When intermetallic In2CoNiSn2 (R3m) is calculated with DFT-PBEsol, the cell volume V (hexagonal axes, 18 atoms) is 343.5 Å³. When In3P2As (Imm2) is calculated with DFT-PBE, the unit cell volume (Z = 2) is 332.2 Å³ and the volume per atom is 27.69 Å³.